Task: estimate the PET-OMat-S+D3(BJ) (machine-learned potential) result for Cd2Ta2O7 [Fd-3m].
Answer: unit cell volume 1143 Å³ and number of formula units Z 8

Task: estimate the DFT (PBEsol) result for V4AuGa [Cmmm].
Answer: unit cell volume 167.6 Å³, number of atoms in the cell 12 and volume per atom 13.97 Å³